Calculated properties

sodium silver telluride Na3AgTe2 (#72); r2SCAN+rVV10; magnetic moment per formula unit: 0.00 μB
thulium osmium telluride Tm2OsTe (#194); DFT (PBEsol) (remark: 4f moments left out); magnetic moment per formula unit: 0.00 μB
intermetallic Ti2RuNi2Pt5 (#123); vdW-DF2 (remark: another spin order may be lower); magnetic moment per formula unit: 0.60 μB
MgCu2-type Fe2Sc; DFT (PBE); magnetic moment per formula unit: 2.58 μB
Nd2BC (#12); rev-vdW-DF2 (remark: 4f moments left out); magnetic moment per formula unit: 0.00 μB
TiNiCu (I4mm); DFT (PBE); magnetic moment per formula unit: 0.00 μB
copper chromium sulfide CuCr2S4 (#10); revPBE (remark: other calculations of this phase find no net moment); magnetic moment per formula unit: 5.08 μB
cobalt boride Co5B16 (#51); r2SCAN meta-GGA; magnetic moment per formula unit: 0.00 μB